Calculated properties

With r2SCAN shifted to the HSE06 gap, we obtain for Pb3Zn3WO6(PO4)2 (#150) a refractive index perpendicular to the c axis at 589 nm of 2.06 and a c-axis refractive index at 589 nm of 2.04. With r2SCAN+U, we obtain for Rb2NiPt2O6 (#12) a magnetization M of 0.2 μB per atom. Calculations on a native yttrium interstitial (Y(i)) in BaY2O4 (barium yttrium oxide) (#62) with DD-RSH-CAM (remark: further charges may be stable) yield a charge-state transition level (+3/+2) referenced to the VBM of 5.33 eV, a charge-state transition level (+3/+2) under the CBM of 0.83 eV, a charge-state transition level (+2/+1) referenced to the VBM of 5.47 eV and a charge-state transition level (+2/+1) under the CBM of 0.69 eV. With DFT (r2SCAN), we obtain for CuAuAl2O4 (P-6m2) an energy above the convex hull of 77 meV per atom, an E_coh per atom of 5.42 eV/atom, a density of 7.46 g cm⁻³ and an energy of formation including the spin-orbit interaction of -2.183 eV/atom. Calculations on NbCoNiAl (#216) with hybrid DFT (HSE06) yield an electronic DOS in a window of about ±0.2 eV centered on the Fermi energy of 0.397 states/eV per atom, a spin polarization around the Fermi energy of -4.43 % and a maximum local spin moment of 1.807 μ_B. Calculations on the (110) surface of GdVO4 (I41/amd) (ending in 2 O over GdV, from the bulk band edges) with hybrid DFT (HSE06) yield a surface ionization energy of 8.8 eV. Calculations on RbTlY2S4 (P-6m2) with r2SCAN+rVV10 shifted to the HSE06 gap yield a refractive index perpendicular to the c axis at 589 nm of 2.47 and a c-axis refractive index at 589 nm of 2.48. With PET-OMat-S (machine-learned potential), we obtain for Ti3Ag3Au (#65) (-0.8% biaxial strain in the (010) plane) a strain-induced change in total energy of 1.173 meV per atom and an average in-plane stress (tensile positive) of -1.335 GPa.